Calculated properties

Ba2Ag2Ga3 (C2/m)
functional: r2SCAN
average Bader volume of Ba: 28.0 Å3
average Bader volume of Ag: 26.2 Å3
average Bader volume of Ga: 24.1 Å3

MnCu₁₅Au₄ (#123)
functional: r2SCAN
number of 3d electrons per manganese atom in filled states: 5.6
E_F-referenced center of mass of the occupied Mn 3d partial DOS: -3.35 eV
number of 3d electrons per copper atom in filled states: 9.8
E_F-referenced center of mass of the occupied Cu 3d partial DOS: -2.85 eV
number of 5d electrons per gold atom in filled states: 9.7
E_F-referenced center of mass of the occupied Au 5d partial DOS: -5.28 eV

Ag₂ZnP₂S₆ (#15)
functional: r2SCAN + SOC
valence-band spin-splitting energy: 0.00 meV
coefficient α of the SOC-induced valence-band spin splitting: 0.00 eV Å
spin-orbit-induced spin splitting in the conduction band: 0.00 meV
conduction-band spin-splitting constant α: 0.00 eV Å

CaMgPt₂Si₂(101̄1) slab (#164), Mg-terminated, with Pt beneath and, on the other side, Pt-terminated, with Si beneath
functional: r2SCAN
mean surface excess energy per unit area: 1.21 J/m²
half the trace of the mean surface stress tensor (tensile positive): 0.7 N/m

Ga₂Si₂O₇ (#12)
functional: SevenNet-l3i5 (machine-learned potential)
highest Γ-point phonon frequency of the simulation cell: 1191 cm-1

zinc blende MnSe (#216), at a temperature of 300 K
functional: r2SCAN
upper cut-off frequency enclosing 50% of the integrated spectral thermal conductivity κ(ω) for 100 nm grains: 50 cm-1
upper cut-off frequency enclosing 90% of the integrated spectral thermal conductivity κ(ω) for 100 nm grains: 112 cm-1

Ga₂SSe₂ (#8)
functional: r2SCAN
cell parameter a: 12.71 Å
lattice constant b: 3.778 Å
c-axis lattice parameter: 5.525 Å
ρ_calc: 4.548 g/cm^3
average nearest-neighbor distance: 2.349 Å
β (conventional cell): 115.0 degrees

ordered Sr₀.₂Ca₀.₈O (#12)
functional: r2SCAN
K/G: 1.47
P-wave velocity V_P: 7.47 km s⁻¹
transverse speed of sound: 4.47 km s⁻¹
mean acoustic wave velocity: 4.94 km s⁻¹
θ_D: 604 K
κ_min: 1.5 W/m·K

MnCoPt6 (P4/mmm)
functional: r2SCAN
number of 3d electrons per manganese atom in filled states: 5.5
E_F-referenced center of mass of the occupied Mn 3d partial DOS: -3.06 eV
number of 3d electrons per cobalt atom in filled states: 7.5
E_F-referenced center of mass of the occupied Co 3d partial DOS: -3.03 eV
number of 5d electrons per platinum atom in filled states: 9.0
E_F-referenced center of mass of the occupied Pt 5d partial DOS: -3.58 eV

WMo₂Te₂Se₄ (#156)
functional: r2SCAN+rVV10 shifted to the HSE06 gap
refractive index in the long-wavelength limit: 3.66
high-frequency dielectric constant ε_∞: 13.4
refractive index at a wavelength of 589 nm: 4.29
long-wavelength birefringence: 0.824
birefringence Δn at 589 nm: 1.181
direct absorption edge (α = 1 μm⁻¹): 1.54 eV

Pt₃CrTe₈ (#12)
functional: r2SCAN+rVV10
shear elastic modulus: 28.3 GPa
tensile modulus: 70.7 GPa
Poisson's ratio: 0.25
ρ_calc: 8.99 g/cm^3
bulk modulus: 38.3 GPa
universal anisotropy factor A_U: 2.6

Ba₃Bi₂O₆ (#2)
functional: r2SCAN
effective mass of holes at an angle of 9° to [011̄]: 3.0 m₀
effective mass of holes at an angle of 2° to [111]: 6.3 m₀
hole effective mass at 18° from the a* axis: 19 m₀

Ca2GeSiN4 (I-4)
functional: r2SCAN
remark: signs depend on the cell's orientation
r63 Pockels coefficient: -3.35 pm/V
r41 Pockels coefficient: -1.79 pm/V
r51 Pockels coefficient: 0.59 pm/V
r13 Pockels coefficient: 0.53 pm/V

Nb6RhC4 (Cmcm)
functional: r2SCAN
reflectance (λ = 450 nm): 47 %
reflectance (λ = 550 nm): 53 %
reflectance (λ = 633 nm): 56 %
reflectance (λ = 650 nm): 57 %

3R-MoSeS (R3m), F on S's site
functional: r2SCAN+rVV10 with HSE06 band edges
ZPL for capture of a valence-band hole (initial charge state 0): 0.76 eV
lattice relaxation energy for hole capture by the 0 charge state: 0.35 eV
avg. phonon energy (h⁺ capture at q = 0): 22 meV
lower bound on the HR factor for hole capture at charge 0: 16.0
classical barrier for nonradiative hole capture in charge state 0: 0.12 eV
E_em (radiative h⁺ capture, initial charge 0): 0.42 eV

half-Heusler ScPdSb (F-43m), N on Sb's site, in the growth that favours it most
functional: r2SCAN with HSE06 band edges
remark: further charges may be stable
formation energy (E_F = E_g/2): 4.79 eV